First-principles data

1. CuAsSeTe (R-3m): PET-OMat-S+D3(BJ) (machine-learned potential) G_H 19.76 GPa, modulus of elasticity (Hill average) 52.36 GPa, stiffness matrix element C11 89.51 GPa, stiffness matrix element C12 46.64 GPa, stiffness matrix element C13 27.43 GPa, stiffness matrix element C33 74.13 GPa
2. ordered Zn0.25Hg0.75Te (P-43m): MACE-MPA-0 (machine-learned potential) G_H 14.90 GPa, modulus of elasticity (Hill average) 39.34 GPa, stiffness matrix element C11 47.94 GPa, stiffness matrix element C12 30.58 GPa, stiffness matrix element C44 21.41 GPa, Poisson's ratio (Hill) 0.320
3. NbNi2Si2 (I4/mmm): PET-OMat-S (machine-learned potential) G_H 76.69 GPa, modulus of elasticity (Hill average) 202.8 GPa, stiffness matrix element C11 254.7 GPa, stiffness matrix element C12 150.6 GPa, stiffness matrix element C13 154.4 GPa, stiffness matrix element C33 282.8 GPa
4. Cr2Se2ClI (Pmm2): rev-vdW-DF2 G_H 21.21 GPa, modulus of elasticity (Hill average) 51.41 GPa, highest spin magnetic moment among all atomic sites 2.981 Bohr magnetons, Poisson's ratio (Hill) 0.212
5. Sr4SbBiO (I4mm): MACE-MPA-0+D3(BJ) (machine-learned potential) G_H 27.25 GPa, modulus of elasticity (Hill average) 67.54 GPa, stiffness matrix element C11 87.23 GPa, stiffness matrix element C12 20.90 GPa, stiffness matrix element C13 24.01 GPa, stiffness matrix element C33 76.79 GPa
6. Rb2InGaAs2O (Cm): MACE-MPA-0+D3(BJ) (machine-learned potential) G_H 17.42 GPa, modulus of elasticity (Hill average) 44.57 GPa, maximum phonon frequency at Γ (simulation cell) 586.4 cm-1, E_mix (ref. Rb2In2As2O and Rb2Ga2As2O, both C2/m) -0.858 meV per atom, Poisson's ratio (Hill) 0.280, longitudinal acoustic velocity (polycrystalline average) 3.413 km/s
7. Sr3CaCuAgSb2 (Pmm2), 1 + 1 superlattice: MACE-MPA-0 (machine-learned potential) G_H 16.56 GPa, modulus of elasticity (Hill average) 42.27 GPa, maximum phonon frequency at Γ (simulation cell) 146.4 cm-1, Poisson's ratio (Hill) 0.276, longitudinal acoustic velocity (polycrystalline average) 3.285 km/s, polycrystalline transverse sound velocity 1.828 km/s
8. HfMnRhCo (F-43m): PET-OMat-S (machine-learned potential) G_H 65.04 GPa, modulus of elasticity (Hill average) 170.3 GPa, stiffness matrix element C11 208.5 GPa, stiffness matrix element C12 119.4 GPa, stiffness matrix element C44 83.85 GPa, Poisson's ratio (Hill) 0.310
9. Ge5Sb3 (Pm-3m): PET-OMat-S (machine-learned potential) G_H 17.22 GPa, modulus of elasticity (Hill average) 45.72 GPa, maximum phonon frequency at Γ (simulation cell) 130.7 cm-1, Poisson's ratio (Hill) 0.328, longitudinal acoustic velocity (polycrystalline average) 3.235 km/s, polycrystalline transverse sound velocity 1.637 km/s
10. KHg2BSe2S2 (Pmn21): r²SCAN G_H 11.44 GPa, modulus of elasticity (Hill average) 31.42 GPa, Poisson's ratio (Hill) 0.373, longitudinal acoustic velocity (polycrystalline average) 3.116 km/s, polycrystalline transverse sound velocity 1.400 km/s, Debye temperature from elastic constants 163.1 K
11. Rb2SiH6 (Fm-3m), keeping the Cs2SiH6 lattice: r²SCAN G_H 7.67 GPa, modulus of elasticity (Hill average) 17.81 GPa, stiffness matrix element C11 20.27 GPa, stiffness matrix element C12 2.97 GPa, stiffness matrix element C44 7.09 GPa
12. ordered ZnSe0.25Te0.75 (P3m1): Stillinger-Weber (force field) G_H 25.86 GPa, modulus of elasticity (Hill average) 68.40 GPa, stiffness matrix element C11 102.4 GPa, stiffness matrix element C12 50.30 GPa, stiffness matrix element C13 43.07 GPa, stiffness matrix element C33 101.4 GPa
13. Sr2AlGa3S4Se4 (Pm): PET-OMat-S (machine-learned potential) G_H 18.97 GPa, modulus of elasticity (Hill average) 47.41 GPa, maximum phonon frequency at Γ (simulation cell) 429.6 cm-1, E_mix (ref. SrGa2S2Se2 and SrAl2S2Se2, both Cccm) 0.464 meV per atom, Poisson's ratio (Hill) 0.250, longitudinal acoustic velocity (polycrystalline average) 3.830 km/s
14. Ge6H22N2O6P2 (P21/c): rVV10 G_H 5.59 GPa, modulus of elasticity (Hill average) 14.26 GPa, Poisson's ratio (Hill) 0.275
15. Zn4OTe2S (P-42m): SevenNet-0 (machine-learned potential) G_H 13.96 GPa, modulus of elasticity (Hill average) 38.83 GPa, maximum phonon frequency at Γ (simulation cell) 285.0 cm-1, E_mix (ref. Zn4OS3 and Zn4OTe3, both P-43m) 38.97 meV per atom, Poisson's ratio (Hill) 0.391, longitudinal acoustic velocity (polycrystalline average) 3.859 km/s
16. Ba2CaSe2F2 (P-4m2): GGA-PBEsol G_H 18.79 GPa, modulus of elasticity (Hill average) 49.50 GPa, stiffness matrix element C11 82.16 GPa, stiffness matrix element C12 20.13 GPa, stiffness matrix element C13 33.38 GPa
17. YLi4Ag (F-43m): PET-OMat-S (machine-learned potential) G_H 6.65 GPa, modulus of elasticity (Hill average) 18.58 GPa, stiffness matrix element C11 38.83 GPa, stiffness matrix element C12 25.29 GPa, stiffness matrix element C44 6.58 GPa, Poisson's ratio (Hill) 0.396
18. Ca2Ga2Al2Se3S5 (P1): PET-OMat-S (machine-learned potential) G_H 17.40 GPa, modulus of elasticity (Hill average) 46.55 GPa, maximum phonon frequency at Γ (simulation cell) 437.1 cm-1, E_mix (ref. CaGaAlS4 and CaGaAlSe4, both Cmcm) 0.110 meV per atom, Poisson's ratio (Hill) 0.338, longitudinal acoustic velocity (polycrystalline average) 4.687 km/s
19. Mg4BiSe2Cl (I4/mmm): MACE-MPA-0 (machine-learned potential) G_H 24.01 GPa, modulus of elasticity (Hill average) 61.31 GPa, stiffness matrix element C11 81.78 GPa, stiffness matrix element C12 37.85 GPa, stiffness matrix element C13 27.72 GPa, stiffness matrix element C33 66.29 GPa
20. Pb4SnS3Se2 (I4/mmm): PET-MAD-S 1.6 (machine-learned potential) G_H 25.18 GPa, modulus of elasticity (Hill average) 64.98 GPa, stiffness matrix element C11 84.83 GPa, stiffness matrix element C12 54.28 GPa, stiffness matrix element C13 16.27 GPa, stiffness matrix element C33 121.6 GPa
21. KB2SbO6 (R-3): SevenNet-0 (machine-learned potential) G_H 31.14 GPa, modulus of elasticity (Hill average) 77.61 GPa, stiffness matrix element C11 160.6 GPa, stiffness matrix element C12 25.58 GPa, stiffness matrix element C13 28.01 GPa, stiffness matrix element C33 47.21 GPa
22. LiAgCaPbBr6 (R3): MACE-MPA-0 (machine-learned potential) G_H 5.77 GPa, modulus of elasticity (Hill average) 15.96 GPa, stiffness matrix element C11 32.08 GPa, stiffness matrix element C12 19.05 GPa, stiffness matrix element C13 17.93 GPa, stiffness matrix element C33 31.19 GPa
23. MgAgInGa (Cm): MACE-MPA-0 (machine-learned potential) G_H 10.78 GPa, modulus of elasticity (Hill average) 29.98 GPa, stiffness matrix element C11 64.80 GPa, stiffness matrix element C12 46.51 GPa, stiffness matrix element C13 32.09 GPa, stiffness matrix element C33 62.93 GPa
24. La3Ga4 (Immm): MACE-MPA-0 (machine-learned potential) G_H 26.35 GPa, modulus of elasticity (Hill average) 66.02 GPa, Poisson's ratio (Hill) 0.253, longitudinal acoustic velocity (polycrystalline average) 3.564 km/s, polycrystalline transverse sound velocity 2.050 km/s, Debye temperature from elastic constants 227.9 K
25. CdZn5 (P-62m): PET-OMat-S (machine-learned potential) G_H 11.19 GPa, modulus of elasticity (Hill average) 31.58 GPa, stiffness matrix element C11 65.66 GPa, stiffness matrix element C12 47.73 GPa, stiffness matrix element C13 56.21 GPa, stiffness matrix element C33 96.72 GPa
26. CaMgSbI (R-3m): PET-OMat-S+D3(BJ) (machine-learned potential) G_H 13.50 GPa, modulus of elasticity (Hill average) 34.11 GPa, stiffness matrix element C11 55.32 GPa, stiffness matrix element C12 19.79 GPa, stiffness matrix element C13 12.17 GPa, stiffness matrix element C33 30.11 GPa
27. Na3Ca3AsSb2 (P-62m): PET-OMat-S (machine-learned potential) G_H 24.49 GPa, modulus of elasticity (Hill average) 59.17 GPa, stiffness matrix element C11 64.15 GPa, stiffness matrix element C12 16.48 GPa, stiffness matrix element C13 17.96 GPa, stiffness matrix element C33 71.27 GPa
28. Cu3PSSe3 (Cm): GGA-PBEsol G_H 30.12 GPa, modulus of elasticity (Hill average) 80.27 GPa, Poisson's ratio (Hill) 0.333, longitudinal acoustic velocity (polycrystalline average) 4.758 km/s, polycrystalline transverse sound velocity 2.383 km/s, Debye temperature from elastic constants 297.2 K
29. BaSrZnCd3Al2Si2 (P1): PET-OMAD-S (machine-learned potential) G_H 38.33 GPa, modulus of elasticity (Hill average) 93.51 GPa, maximum phonon frequency at Γ (simulation cell) 365.5 cm-1, E_mix (ref. Sr2ZnCd3Al2Si2 and Ba2ZnCd3Al2Si2, both C2) 2.758 meV per atom, Poisson's ratio (Hill) 0.220, longitudinal acoustic velocity (polycrystalline average) 4.408 km/s